We ran r²SCAN+rVV10 on Amm2 KNbO3(010) on Pnma Ca3SiO(100) and found that its work of separation is 1.11 J/m² and its shortest distance across is 2.25 Å.
When a film of cubic calcium oxide (100) on tetragonal cadmium diarsenide (100) is calculated with r²SCAN+rVV10, the work of separation is 0.54 J/m², the shortest distance across is 2.25 Å and the interface dipole is -1.97 eV.
We ran r²SCAN+rVV10 on a film of cubic titanium nitride (100) on cubic YPt3(100) and found that its work of separation is 3.22 J/m², its shortest distance across is 2.25 Å and its contact potential is -2.65 eV.
We ran r²SCAN+rVV10 on a film of antifluorite potassium telluride (110) on orthorhombic LiC(101) and found that its work of separation is 0.30 J/m², its shortest distance across is 2.97 Å and its interface dipole is 0.26 eV.
We ran r²SCAN+rVV10 on titanium(0001)/hafnium disilicide (101) (remark: this method failed its lab check) and found that its work of separation is 4.42 J/m², its work of adhesion (at most twice the metal's surface energy) is 4.42 J/m² and its contact angle is 33 degrees.
We ran r²SCAN+rVV10 on a film of tantalum nitride (10-10) [P-6m2] on L12 NbIr3(100) and found that its work of separation is 3.49 J/m², its shortest distance across is 2.04 Å and its contact potential is 0.43 eV.
We ran r²SCAN+rVV10 on a film of tetragonal tin(101) on cubic yttrium dodecaboride (110) and found that its work of separation is 1.82 J/m², its shortest distance across is 2.34 Å and its contact potential is 0.690 eV.
When a film of tetragonal molybdenum disilicide (001) on orthorhombic Ru4Si3(001) is calculated with r²SCAN+rVV10, the work of separation is 3.95 J/m², the shortest distance across is 2.23 Å and the contact potential is 0.04 eV.
We ran r²SCAN+rVV10 on a film of rhombohedral KLaO2(10-14) on cubic calcium sulfide (100) and found that its work of separation is 0.462 J/m², its shortest distance across is 2.27 Å and its interface dipole is -0.943 eV.
We ran r²SCAN+rVV10 on P6/mmm TiB2(0001) on I4/mmm TiAl3(001), fit 3 and found that its work of separation is 5.51 J/m², its shortest distance across is 2.24 Å and its contact potential is 1.83 eV.
We ran r²SCAN+rVV10 on a film of cubic zirconium nitride (100) on rhombohedral aluminum fluoride (10-14) (remark: this method failed a lab check: work of separation) and found that its work of separation is 1.03 J/m².
When zirconium(0001)/lead tungstate (101) is calculated with r²SCAN+rVV10 (remark: the interface didn't stay intact; this method failed its lab check), the work of separation is 2.87 J/m², the work of adhesion (at most twice the metal's surface energy) is 2.87 J/m² and the contact angle is 62 degrees.
When P42/mnm TiO2(110) on Pm-3m SrZrO3(110), fit 2 is calculated with r²SCAN+rVV10, the work of separation is 1.25 J/m², the shortest distance across is 1.73 Å and the interface dipole is 1.16 eV.
We ran r²SCAN+rVV10 on Cu(111) on CaMoO4(112) (scheelite structure) (remark: this method failed a lab check: a work of adhesion's change between two substrates) and found that its work of separation is 0.76 J/m², its work of adhesion (at most twice the metal's surface energy) is 0.76 J/m² and its contact angle is 126 degrees.
When a film of hexagonal silver cobalt oxide (10-10) on orthorhombic ruthenium diarsenide (001) is calculated with r²SCAN+rVV10, the work of separation is 1.26 J/m², the shortest distance across is 1.98 Å and the interface dipole is 0.0313 eV.
We ran r²SCAN+rVV10 on a film of tetragonal HgCdTe2(001) [zincblende (100)] on cubic lithium antimonide (100) and found that its work of separation is 1.27 J/m², its shortest distance across is 2.74 Å and its interface dipole is 1.53 eV.